Task: estimate the r²SCAN+rVV10 result for sodium hexafluorostannate(IV) (P4_2/mnm).
Answer: unit cell volume 251.1 Å³ and number of atoms in the cell 18

Q: What does r²SCAN+rVV10 give for CdTe2 (Pa-3)?
A: The unit cell volume (Z = 4) is 369.1 Å³ and the volume per atom is 30.76 Å³.

Task: estimate the DFT-r2SCAN result for Hf3Fe8Sn (R3m).
Answer: unit-cell volume (hexagonal axes) 519.8 Å³, number of formula units Z 3 and volume per atom 14.44 Å³

Q: What does SevenNet-l3i5 (machine-learned potential) give for Ta7W (R-3m)?
A: The unit-cell volume (hexagonal axes) is 433.2 Å³ and the number of atoms in the cell is 24.